DFT results

Formula	Symmetry	Functional	Result
ZnHfO3	I4/mcm	DFT (r2SCAN)	conventional cell volume (20 atoms) 241.3 Å³
AlIn5P6	P31m	DFT (r2SCAN)	cell volume V 296.9 Å³; number of formula units Z 1; volume per atom 24.74 Å³
Zn4V2O9	P21	DFT (r2SCAN)	conventional cell volume (60 atoms) 721.8 Å³
Mn2CoSn3	Cmmm	DFT (r2SCAN)	unit cell volume (12 atoms) 233.0 Å³
Sc2MoN4	Fddd	MS-B86bl	volume of the unit cell 735.7 Å³; number of atoms in the cell 56; volume per atom 13.14 Å³
Ta3V3Ga5	P63/mmc	DFT-PBE	unit cell volume 356.6 Å³; number of formula units Z 2
HfTaMoC3	C2/m	DFT-PBE	conventional cell volume (24 atoms) 271.9 Å³; volume per atom 11.33 Å³
Ba3As2Bi	P-62m	PET-OMAD-S+D3(BJ) (machine-learned potential)	unit cell volume (12 atoms) 433.3 Å³; volume per atom 36.11 Å³
Ti2WNiSi4	Pm	DFT-PBE	unit-cell volume 114.8 Å³; number of formula units Z 1
LiAl4B3	P-3m1	DFT (r2SCAN)	unit cell volume (Z = 2) 194.9 Å³
Au3Cu	Pmm2	DFT-PBEsol	unit cell volume 63.29 Å³; number of atoms in the cell 4
B2 ScRu	-	DFT-PBEsol	unit-cell volume (2 atoms) 31.75 Å³
Rb5NaSe3	Imm2	r2SCAN+rVV10	volume of the unit cell (Z = 2) 713.9 Å³
YSc2InN4	R3m	DFT-PBEsol	conventional cell volume (hexagonal axes, Z = 3) 295.1 Å³
IrIn	C2/m	DFT (r2SCAN)	volume of the unit cell (20 atoms) 364.2 Å³
Cs2Ce2USe6	C2/m	r2SCAN+rVV10	unit cell volume 814.4 Å³; number of atoms in the cell 22; volume per atom 37.02 Å³